First-principles data

Task: estimate the r2SCAN result for Fe4RuAl5 (P4/mmm).
Answer: mean Bader charge on iron atoms -1.38 e, mean Bader charge on ruthenium atoms -2.57 e and mean Bader charge on aluminum atoms 1.62 e

Q: What does r2SCAN give for Ti3TaN4 (Pm-3m)?
A: The volumetric mass density is 8.06 g/cc, the energy above the convex hull of competing phases is 64 meV/atom, the cohesive energy is 6.86 eV atom⁻¹ and the total DOS at the Fermi energy is 0.42 per eV per atom.

Task: estimate the r²SCAN+rVV10 result for Nd3Au3Sb4 (I-43d).
Answer: bulk modulus B 87 GPa

Task: estimate the r²SCAN+rVV10 result for Ir2P(100) [Fm-3m]/MgTe(11-20) [P6_3mc].
Answer: closest atomic contact across the interface 2.60 Å and interface dipole barrier 0.92 eV

Q: What does r2SCAN give for CuAu6In2 (P4_2/mnm)?
A: The reflectance (λ = 450 nm) is 65 %, the reflectance (λ = 550 nm) is 74 %, the reflectance (λ = 633 nm) is 78 % and the reflectance (λ = 650 nm) is 78 %.

Task: estimate the HSE06 + spin-orbit coupling result for electron carriers in SbAsTe3 (C2/m).
Answer: peak thermoelectric power factor per relaxation time at room temperature 11 ×10¹⁰ W/(m K² s), peak thermoelectric power factor per relaxation time at 600 K 32 ×10¹⁰ W/(m K² s) and peak thermoelectric power factor per relaxation time at 900 K 51 ×10¹⁰ W/(m K² s)

Task: estimate the HSE06 + spin-orbit coupling result for holes in BiInS (C2/m).
Answer: peak thermoelectric power factor per relaxation time at room temperature 15 ×10¹⁰ W/(m K² s), peak thermoelectric power factor per relaxation time at 600 K 30 ×10¹⁰ W/(m K² s) and peak thermoelectric power factor per relaxation time at 900 K 40 ×10¹⁰ W/(m K² s)

Q: What does r2SCAN give for Sc4NbRh5 (P4/mmm)?
A: The electric field gradient (EFG) Vzz at niobium nuclei is 1.11 ×10²¹ V/m², the ηQ(Nb) is 0.00, the abs(CQ) for Nb is 8.60 MHz and the maximum niobium nuclear quadrupole resonance (NQR) frequency is 1.43 MHz.

Q: What does r2SCAN give for LaY7 (Fm-3m)?
A: The bulk modulus B is 36 GPa.

Q: What does HSE06 give for ordered Mg0.25Cd0.75Te (P3m1) (under uniaxial strain of -1% in the [1-100] direction)?
A: The lowest zone-center optical phonon frequency (negative if imaginary) is 24.97 cm-1.

Q: What does r²SCAN+rVV10 give for TlSrCl3 (Cmcm)?
A: The calculated band-gap energy is 4.32 eV.

Q: What does r²SCAN+U give for MgFeSiO4 (Pnma)?
A: The shear elastic modulus is 68.3 GPa, the Young's modulus of elasticity is 175 GPa, the Poisson ratio (ν) is 0.28, the volumetric mass density is 3.83 g/cc, the modulus of hydrostatic compression is 133 GPa and the elastic anisotropy (universal index) is 0.26.

Task: estimate the r2SCAN result for BaPd3In2 (Cmcm).
Answer: number of electrons in occupied 5p states per Ba atom 6.0, barycentre of the filled part of the Ba 5p band referenced to the Fermi energy -13.81 eV, number of electrons in occupied 4d states per Pd atom 9.5, barycentre of the filled part of the Pd 4d band referenced to the Fermi energy -2.70 eV, number of electrons in occupied 5s states per In atom 1.2 and barycentre of the filled part of the In 5s band referenced to the Fermi energy -6.01 eV

Q: What does r²SCAN+rVV10 give for Ba6N3HBr2 (P-3m1)?
A: The average electron effective mass is 0.69 m₀.

Task: estimate the r2SCAN result for Na2Cu7O2(SeO3)4Cl4 (P-1).
Answer: E above hull 0.0 meV/atom, cohesive energy 3.70 eV atom⁻¹ and volumetric mass density 4.12 g/cc

Q: What does r2SCAN give for ZnNbF6 (P312) (external pressure of 15 GPa)?
A: The lowest zone-center optical phonon frequency (negative if imaginary) is 99.03 cm-1.

Q: What does r²SCAN+rVV10 give for Ti2AlN(0001) [P6_3/mmc]/MgO(100) [Fm-3m]?
A: The closest atomic contact across the interface is 2.42 Å and the interface dipole barrier is 2.75 eV.

Q: What does r2SCAN give for a vanadium substitutional on Si adjacent to a Cl substitutional on C in 4H-silicon carbide (remark: Cl_C–V_Si(+4) may not be converged; at or just beyond a band edge in HSE06)?
A: The transition level ε(+4/+3) measured from the VBM is -0.11 eV.

Q: What does r²SCAN+D4 give for GeTe2 (P-3m1)?
A: The calculated band-gap energy is 0.00 eV.
As measured, GeTe2 (phase not stated) has an optical gap of 0.84 eV (film, annealed at 80 °C, partly crystallised, Tauc plot).

Task: estimate the r2SCAN result for Co2GaGe2 (C2/c).
Answer: abs(CQ) for Ge 71.7 MHz and maximum germanium nuclear quadrupole resonance (NQR) frequency 11.9 MHz

Task: estimate the r2SCAN result for CaCu5-type YFe5 (11-21) (P6/mmm).
Answer: surface energy per unit area 1.96 J/m^2

Task: estimate the r2SCAN result for Zr6AlSn (P-6m2).
Answer: density of states at the Fermi energy 0.59 per eV per atom

Q: What does r²SCAN with HSE06 band edges give for an interstitial H atom (H_i) in KHfS2F (P2_1/m)?
A: The transition level ε(+1/−1) measured from the VBM is 2.42 eV and the transition level ε(+1/−1) measured down from the CBM is 0.33 eV.

Q: What does r²SCAN+rVV10 give for Ag2ZnBr4 (I-42m)?
A: The E above hull is 43 meV/atom, the cohesive energy is 2.63 eV atom⁻¹ and the volumetric mass density is 4.90 g/cc.